First-principles data

At the DFT-r2SCAN level, orthorhombic Cs3 Ge4 Na1 in Cmcm, no. 63 shows a cell volume V of 1156 Å³, a number of formula units Z of 4 and a volume per atom of 36.13 Å³.
According to DFT-PBE, orthorhombic B3 Fe1 Lu1 P1 in Pbam, no. 55 has a unit cell volume of 252.2 Å³ and a number of formula units Z of 4.
At the GAM level, tetragonal Ag1 Li1 Zr4 in P4/mmm, no. 123 shows a volume of the unit cell of 128.9 Å³ and a number of atoms in the cell of 6.
At the r2SCAN+rVV10 level, monoclinic Mg1 Ru2 Te5 in P2₁/c, no. 14 shows a unit cell volume (64 atoms) of 1566 Å³.
According to DFT-r2SCAN, rhombohedral Cd1 S2 Sn1 in R3̄m, no. 166 has a cell volume V (hexagonal axes) of 269.8 Å³ and a number of atoms in the cell of 12.
At the rVV10 level, cubic carbon diselenide in Pa3̄, no. 205 shows a unit cell volume of 347.3 Å³, a number of formula units Z of 4 and a volume per atom of 28.94 Å³.
At the r2SCAN+rVV10 level, Nb2MoTe4Se2 in R3m shows a conventional cell volume (hexagonal axes) of 677.4 Å³, a number of formula units Z of 3 and a volume per atom of 25.09 Å³.
According to r2SCAN+rVV10, hexagonal molybdenum(IV) telluride in P6̄m2, no. 187 has a volume of the conventional unit cell of 312.8 Å³, a number of formula units Z of 4 and a volume per atom of 26.07 Å³.
At the DFT-r2SCAN level, cubic barium metal in Im3̄m, no. 229 shows a conventional cell volume of 130.6 Å³, a number of atoms in the cell of 2 and a volume per atom of 65.30 Å³.
According to EAM (force field), trigonal Ag1 Al3 Cu1 in P3m1, no. 156 has a unit cell volume (Z = 1) of 85.84 Å³.
According to DFT-PBE, orthorhombic S1 Se1 Si1 in I2₁2₁2₁, no. 24 has a cell volume V (12 atoms) of 304.4 Å³.
At the PET-MAD-S 1.6+D3(BJ) (machine-learned potential) level, monoclinic Cl3 Li2 Mo6 P3 in Pm, no. 6 shows a unit-cell volume of 264.2 Å³ and a number of atoms in the cell of 14.
At the PET-OMat-S (machine-learned potential) level, orthorhombic As1 Ca1 Pd1 in Amm2, no. 38 shows a conventional cell volume of 129.1 Å³ and a number of formula units Z of 2.
At the PET-OMAD-S (machine-learned potential) level, BaNiO3-type barium titanium selenide shows a volume of the conventional unit cell of 247.6 Å³, a number of atoms in the cell of 10 and a volume per atom of 24.76 Å³.
At the DFT-r2SCAN level, tetragonal B1 Hf1 Ir1 Ru2 in P4/mmm, no. 123 shows a unit-cell volume (Z = 1) of 68.75 Å³.
According to DFT-r2SCAN, trigonal H3 La2 Se1 in P3̄m1, no. 164 has a cell volume V (Z = 1) of 100.3 Å³.
At the DFT-HSE06 level, tetragonal P1 Pt3 Y1 in P4mm, no. 99 shows a conventional cell volume of 86.12 Å³, a number of formula units Z of 1 and a volume per atom of 17.22 Å³.
At the DFT-r2SCAN level, orthorhombic Ca1 Ni1 Sn2 in Cmcm, no. 63 shows a unit cell volume (Z = 4) of 366.9 Å³.
According to GFN1-xTB (tight binding), CuPt-ordered InAlP₂ in R3m, no. 160 has a volume of the conventional unit cell (hexagonal axes, 12 atoms) of 285.5 Å³ and a volume per atom of 23.79 Å³.
According to DFT-r2SCAN, tetragonal Hg2 Pd5 Y1 in I4/mmm, no. 139 has a cell volume V of 279.2 Å³ and a number of atoms in the cell of 16.
At the DFT-r2SCAN level, orthorhombic Cs1 Cu1 Te1 in Cmcm, no. 63 shows a conventional cell volume of 492.7 Å³, a number of atoms in the cell of 12 and a volume per atom of 41.06 Å³.
According to DFT-PBEsol, orthorhombic Ba1 Hf2 O6 Sr1 in Imm2, no. 44 has a volume of the unit cell of 278.9 Å³ and a number of formula units Z of 2.
According to PET-OMAD-S (machine-learned potential), tetragonal Au1 Cl6 Cs2 Sb1 in P4/mmm, no. 123 has a volume of the conventional unit cell (10 atoms) of 303.2 Å³ and a volume per atom of 30.32 Å³.
At the DFT-r2SCAN level, In4Pd2GaAl in P-6m2 shows a unit-cell volume of 164.2 Å³ and a number of formula units Z of 1.